Computed values

Bi2CaLi2Na2 in R-3m by DFT-PBEsol -> conventional cell volume (hexagonal axes, Z = 3) 547.2 Å³
BiFrN2 in Fd-3m by rMS-RPBEl -> conventional cell volume (Z = 8) 934.1 Å³
Al2BaIn2Sr in P4mm by DFT-PBEsol -> conventional cell volume 174.6 Å³, number of formula units Z 1
Ag2Cl6InNa in R3 by MACE-MPA-0 (machine-learned potential) -> conventional cell volume (hexagonal axes, Z = 3) 773.4 Å³
Ag3Ca3PSb2 in P-6 by PET-OMat-S (machine-learned potential) -> conventional cell volume (9 atoms) 211.9 Å³
gray tin (tin) by PET-MAD-S 1.6 (machine-learned potential) -> conventional cell volume (8 atoms) 285.0 Å³
CdCr2S3Se in Imm2 by DFT (r2SCAN) -> conventional cell volume 564.8 Å³, number of formula units Z 4, volume per atom 20.17 Å³
Cr2VF6 in P21/c by r2SCAN+U -> conventional cell volume (18 atoms) 228.6 Å³
GeSiO4 in I-4 by r2SCAN0 -> conventional cell volume 184.0 Å³, number of formula units Z 2
La2Mn2O3Te2 in Immm by PET-OMat-S (machine-learned potential) -> conventional cell volume 375.7 Å³, number of formula units Z 2
CdMg2Pd3Zn2 in Immm by r2SCAN+rVV10 -> conventional cell volume 246.5 Å³, number of atoms in the cell 16, volume per atom 15.41 Å³
C6NbRu4Ta3 in P1 by PET-OMat-S (machine-learned potential) -> conventional cell volume 168.7 Å³, number of formula units Z 1, volume per atom 12.05 Å³
hexagonal zinc telluride in P63mc by PET-MAD-S 1.6 (machine-learned potential) -> conventional cell volume (4 atoms) 114.1 Å³, volume per atom 28.52 Å³
CaGaPt2Si in P4/nmm by SCAN -> conventional cell volume (10 atoms) 175.1 Å³
Al2SiTe in I-42d by DFT (r2SCAN) -> conventional cell volume (16 atoms) 422.9 Å³, volume per atom 26.43 Å³
MgRh5Zr4 in P4/mmm by DFT (r2SCAN) -> conventional cell volume 171.9 Å³, number of atoms in the cell 10
delafossite AgO2Sc in R-3m by PBEsol+U -> conventional cell volume (hexagonal axes) 162.4 Å³, number of formula units Z 3
Zr2NTe2 in P-3m1 by DFT (r2SCAN) -> conventional cell volume (5 atoms) 111.2 Å³
Pd3Pt5Se8 in P1 by PET-OMat-S (machine-learned potential) -> conventional cell volume (Z = 1) 327.2 Å³
Ag4S2SiSnTe4 in Cm by DFT (r2SCAN) -> conventional cell volume 682.6 Å³, number of formula units Z 2
CeRu2Sb2 in I4/mmm by DFT-PBEsol -> conventional cell volume 208.2 Å³, number of atoms in the cell 10
Ga7La3Pd4 in C2/m by DFT (r2SCAN) -> conventional cell volume (Z = 2) 551.0 Å³
Heusler DyPd2Sn by DFT (r2SCAN) -> conventional cell volume 305.4 Å³, number of atoms in the cell 16, volume per atom 19.09 Å³
F6KU in R-3 by DFT-PBEsol -> conventional cell volume (hexagonal axes, Z = 3) 403.7 Å³
BiO6PaRa2 in R-3 by hybrid DFT (HSE06) -> conventional cell volume (hexagonal axes) 537.0 Å³, number of atoms in the cell 30, volume per atom 17.90 Å³
Bi3Ru3O11 in Pn-3 by DFT (r2SCAN) -> conventional cell volume 807.2 Å³, number of atoms in the cell 68, volume per atom 11.87 Å³
double perovskite lanthanum magnesium titanate by DFT-PBE -> conventional cell volume (Z = 2) 250.2 Å³
AuNb6Rh in Pm-3 by DFT-PBEsol -> conventional cell volume 135.6 Å³, number of formula units Z 1, volume per atom 16.95 Å³
InAl3N4 in Pmm2 by rev-vdW-DF2 -> conventional cell volume 93.52 Å³, number of atoms in the cell 8
MgYScPt2 in F222 by r2SCAN+SOC -> conventional cell volume (Z = 4) 413.2 Å³
ZrMn2Si2 in I4/mmm by DFT (r2SCAN) -> conventional cell volume (10 atoms) 144.8 Å³
vacancy-ordered double perovskite Cs2PbCl6 in Fm-3m by DFT (r2SCAN) -> conventional cell volume 1170 Å³, number of formula units Z 4, volume per atom 32.50 Å³